Simulation summary

CoNiCuGa (F-43m) was studied in r2SCAN + spin-orbit coupling, where its Co orbital moment for magnetization along [1 −1 1] equals 0.059 μ_B, its Ni orbital moment for magnetization along [1 −1 1] equals -0.004 μ_B, its Co orbital moment for magnetization along [110] equals 0.057 μ_B and its Ni orbital moment for magnetization along [110] equals 0.005 μ_B. CrTa2F12 (P-1) was studied in r2SCAN + spin-orbit coupling, where its Cr orbital moment for magnetization along [1 −0.63 0.43] equals -0.040 μ_B. Zr2Co3 (Cmce) was studied in r2SCAN + spin-orbit coupling, where its Zr orbital moment for magnetization along the c axis equals -0.001 μ_B. Within r2SCAN + spin-orbit coupling, Sc3Mg2Co (Cmmm) is found to have a Co orbital moment for magnetization along the c axis of 0.020 μ_B. Within r2SCAN + spin-orbit coupling, BaLaCo4P4 (P4/mmm) is found to have a m_orb(La) for M ∥ a of -0.001 μ_B. FeTi3Te6 (R-3) was studied in r2SCAN + spin-orbit coupling, where its Fe orbital moment for magnetization along the c axis equals 0.113 μ_B. KV(SO4)2 (R-3) was studied in r2SCAN + spin-orbit coupling, where its V orbital moment for magnetization along the c axis equals -0.028 μ_B and its m_orb(V) for M ∥ a equals -0.035 μ_B. MnIrZn2 (I4/mmm) was studied in r2SCAN + spin-orbit coupling, where its m_orb(Zn) for M ∥ a equals -0.001 μ_B. Within r2SCAN + spin-orbit coupling, TiCo4Zn (F-43m) is found to have a m_orb(Ti) for M ∥ a of -0.023 μ_B and a m_orb(Co) for M ∥ a of 0.071 μ_B. Ti4TaCo (Cmmm) was studied in r2SCAN + spin-orbit coupling, where its Co orbital moment for magnetization along the b axis equals 0.082 μ_B and its m_orb(Co) for M ∥ a equals 0.039 μ_B. Within r2SCAN + spin-orbit coupling, Sc2CoNi2 (Immm) is found to have a Sc orbital moment for magnetization along the b axis of -0.001 μ_B, a Co orbital moment for magnetization along the b axis of 0.076 μ_B, a Ni orbital moment for magnetization along the b axis of 0.023 μ_B, a m_orb(Co) for M ∥ a of 0.080 μ_B and a m_orb(Ni) for M ∥ a of 0.018 μ_B. Sc2CoPtC (P4/mmm) was studied in r2SCAN + spin-orbit coupling, where its m_orb(Pt) for M ∥ a equals 0.033 μ_B and its m_orb(C) for M ∥ a equals 0.003 μ_B. ScCoNiZn (F-43m) was studied in r2SCAN + spin-orbit coupling, where its Co orbital moment for magnetization along the c axis equals 0.046 μ_B, its Ni orbital moment for magnetization along the c axis equals 0.022 μ_B, its m_orb(Co) for M ∥ a equals 0.047 μ_B and its m_orb(Ni) for M ∥ a equals 0.016 μ_B. Within r2SCAN + spin-orbit coupling, Ag2Mn2InS6 (C2/m) is found to have an Ag orbital moment for magnetization along the b axis of 0.013 μ_B. SrCrOsO6 (P312) was studied in r2SCAN + spin-orbit coupling, where its Cr orbital moment for magnetization along the c axis equals -0.109 μ_B, its Os orbital moment for magnetization along the c axis equals -0.099 μ_B, its Cr orbital moment for magnetization along [1 −1 0] equals -0.056 μ_B and its Os orbital moment for magnetization along [1 −1 0] equals -0.151 μ_B. Within r2SCAN + spin-orbit coupling, V2CrFe (P4/mmm) is found to have a V orbital moment for magnetization along the c axis of -0.022 μ_B and a m_orb(V) for M ∥ a of -0.022 μ_B.